Formula & Symmetry & Method & Result \\
\hline
chalcopyrite AGS & I-42d & PET-OMat-S (machine-learned potential) & cell volume 353.8 Å³; number of atoms in the cell 16 \\
KTlSeS & Ima2 & DFT-PBEsol & cell volume (16 atoms) 432.5 Å³ \\
MgZnCl4 & P-4m2 & rev-vdW-DF2 & cell volume 149.4 Å³; number of formula units Z 1 \\
Ti2NbVO8 & C2/m & DFT (LDA) & cell volume (Z = 2) 248.1 Å³; volume per atom 10.34 Å³ \\
KRuO3 & Pm-3m & r2SCAN+rVV10 & cell volume (5 atoms) 57.95 Å³; volume per atom 11.59 Å³ \\
MgHe2TiF6 & Fm-3m & DFT-PBEsol & cell volume 460.1 Å³; number of atoms in the cell 40; volume per atom 11.50 Å³ \\
LaSnS & P4/nmm & r2SCAN+rVV10 & cell volume (Z = 2) 158.9 Å³; volume per atom 26.49 Å³ \\
Cu2AuCl3 & P-3m1 & DFT-PBE & cell volume (Z = 1) 111.6 Å³ \\
MnPt5 & C2/m & DFT-r2SCAN & cell volume (12 atoms) 181.4 Å³ \\
La4CuMn3O12 & P-1 & r2SCAN+U & cell volume (20 atoms) 240.0 Å³ \\
AuSb4P5 & P-3m1 & r2SCAN+rVV10 & cell volume 207.7 Å³; number of formula units Z 1 \\
Ba4Ag2As2SeS & P-3m1 & r2SCAN+rVV10 & cell volume 301.0 Å³; number of formula units Z 1; volume per atom 30.10 Å³ \\
In5PSb4 & R3m & DFT-HSE06 & cell volume (hexagonal axes) 993.7 Å³; number of formula units Z 3 \\
InGa3AlP5 & R3m & PET-OMat-S (machine-learned potential) & cell volume (hexagonal axes) 657.9 Å³; number of formula units Z 3 \\
Ba2Sr2CuPdO4Se2 & I-4m2 & MACE-MPA-0 (machine-learned potential) & cell volume (Z = 2) 480.9 Å³ \\
SrNiPdAl5 & Imm2 & DFT-r2SCAN & cell volume (16 atoms) 290.4 Å³ \\
CuZn & Pmmn & DFT-PBEsol & cell volume (Z = 2) 49.49 Å³ \\
ZrScRu2 & P4/mmm & PET-OMAD-S (machine-learned potential) & cell volume (4 atoms) 65.10 Å³ \\
TiNb3S6 & P6322 & DFT-r2SCAN & cell volume (Z = 2) 364.2 Å³ \\
TiBrCl2 & P1 & HSE06+D3(BJ) & cell volume (Z = 2) 200.6 Å³ \\
In3AsP2 & Cc & DFT-r2SCAN & cell volume (24 atoms) 639.1 Å³ \\
HfNi2Cd3 & Fd-3m & DFT-r2SCAN & cell volume 1645 Å³; number of formula units Z 16 \\
PbInSeI & Pmn21 & r2SCAN+rVV10 & cell volume 258.7 Å³; number of atoms in the cell 8; volume per atom 32.34 Å³ \\
Sc4AlInSi4 & P4/m & DFT (LDA) & cell volume 171.5 Å³; number of formula units Z 1; volume per atom 17.15 Å³ \\